Computed values

| formula | symmetry | theory | result |
|---|---|---|---|
| monoclinic K2Be(SeO4)2·2H2O | P21/c, #14 | r2SCAN meta-GGA | conventional cell volume (Z = 4) 1009 Å³ |
| NaCl-type GaN | - | r2SCAN+rVV10 | unit-cell volume 74.88 Å³; number of atoms in the cell 8 |
| Sc5O3N3 | Cmcm | r2SCAN meta-GGA | volume of the unit cell 496.3 Å³; number of atoms in the cell 44 |
| triclinic La5Th3Ge6 | P1, #1 | r2SCAN meta-GGA | conventional cell volume (Z = 1) 397.0 Å³ |
| wurtzite CdSe | - | PET-OMAD-S+D3(BJ) (machine-learned potential) | cell volume V 109.1 Å³; number of atoms in the cell 4; volume per atom 27.26 Å³ |
| triclinic CsHg | P-1, #2 | optB88-vdW | cell volume V (Z = 4) 393.9 Å³ |
| monoclinic CdGaSiN3 | Cc, #9 | HSEsol | conventional cell volume 274.1 Å³; number of atoms in the cell 24 |
| tetragonal CaC2 | I4/mmm, #139 | revPBE+D3 | unit cell volume 93.96 Å³; number of atoms in the cell 6; volume per atom 15.66 Å³ |